Computed values

Co2RhS4 (Imma)
functional: r²SCAN
electrons per atom (filled shells, Co 3d): 7.6
band centre from the valence band top (filled shells, Co 3d): -2.18 eV
electrons per atom (filled shells, Rh 4d): 7.8
band centre from the valence band top (filled shells, Rh 4d): -2.80 eV
electrons per atom (filled shells, S 3p): 4.5
band centre from the valence band top (filled shells, S 3p): -4.00 eV

C8H7I2NS2 (Pna21, No. 33)
functional: r²SCAN+rVV10
electrons per atom (filled shells, C 2p): 2.8
band centre from the valence band top (filled shells, C 2p): -5.73 eV
electrons per atom (filled shells, H 1s): 0.7
band centre from the valence band top (filled shells, H 1s): -6.31 eV
electrons per atom (filled shells, N 2p): 3.0
band centre from the valence band top (filled shells, N 2p): -6.92 eV